At the PBEsol level, Ti2Fe2Rh2SiAl (P-4m2) shows a unit-cell volume (Z = 1) of 100.9 Å³. According to r2SCAN, Bi3RhMn (Cmmm) has a unit-cell volume of 516.9 Å³, a number of atoms in the cell of 20 and a volume per atom of 25.85 Å³. At the PBE level, Sn2Ba (P-3m1) shows a conventional cell volume (Z = 1) of 109.3 Å³. At the r2SCAN level, Ta4Ti2Ge3C3 (C2/c) shows a cell volume V of 663.4 Å³ and a number of formula units Z of 4. According to PBEsol, Ga2Au3 (P-3m1) has a cell volume V of 91.71 Å³, a number of formula units Z of 1 and a volume per atom of 18.34 Å³. According to SOGGA, Pb2SrTe3 (P-3m1) has a unit-cell volume (6 atoms) of 204.2 Å³ and a volume per atom of 34.04 Å³. At the r2SCAN level, Cd2K6O5 (Cm) shows a volume of the conventional unit cell (Z = 2) of 563.7 Å³ and a volume per atom of 21.68 Å³. According to r2SCAN, vacancy-ordered double perovskite cesium hexaiodostannate has a unit-cell volume (36 atoms) of 1660 Å³. According to r²SCAN+rVV10, hydrogen chloride phase III has a cell volume V (Z = 4) of 144.0 Å³. At the LDA level, AuAg (Pmma) shows a unit cell volume of 65.68 Å³, a number of formula units Z of 2 and a volume per atom of 16.42 Å³. According to optB88-vdW, AgHf4N2S (P-6m2) has a unit cell volume of 122.0 Å³ and a number of atoms in the cell of 8. According to r2SCAN, La4Cu5Sb8 (P4mm) has a unit cell volume (Z = 1) of 411.9 Å³. At the MACE-MPA-0 (machine-learned potential) level, Sr3Ca3As4P2 (P-62m) shows a unit-cell volume of 335.3 Å³ and a number of formula units Z of 1. According to r2SCAN, Zr3NiPd3As4 (Pm) has a unit cell volume of 194.3 Å³, a number of formula units Z of 1 and a volume per atom of 17.66 Å³. At the PET-MAD-S 1.6 (machine-learned potential) level, V2Nb2CN3 (Cmmm) shows a cell volume V (16 atoms) of 159.4 Å³ and a volume per atom of 9.961 Å³. According to r2SCAN, PbSrCu2Lu2Se6 (Amm2) has a volume of the conventional unit cell (Z = 2) of 567.7 Å³ and a volume per atom of 23.65 Å³. At the r2SCAN level, Hf4Ge2Si4SbTe (Amm2) shows a unit-cell volume (24 atoms) of 446.4 Å³. According to r2SCAN, Pd2MgY6 (Immm) has a unit cell volume of 982.4 Å³ and a number of atoms in the cell of 36. According to SevenNet-l3i5 (machine-learned potential), Pd3CoSi4 (P4mm) has a unit-cell volume of 110.2 Å³ and a number of atoms in the cell of 8. At the PBE+D3(BJ) level, ReMoS4 (Pmmn) shows a cell volume V of 204.4 Å³ and a number of atoms in the cell of 12. At the r²SCAN+rVV10 level, Cr2AsTe6 (P-31m) shows a cell volume (Z = 1) of 239.3 Å³. According to optB86b-vdW, NaZnTeH (R-3m) has a cell volume (hexagonal axes, 24 atoms) of 517.1 Å³ and a volume per atom of 21.55 Å³. At the PBEsol level, GaV4S8 (F-43m) shows a volume of the unit cell (52 atoms) of 859.3 Å³ and a volume per atom of 16.53 Å³. According to r2SCAN, Ni2Co3Lu (P6/mmm) has a volume of the unit cell of 79.62 Å³ and a number of formula units Z of 1.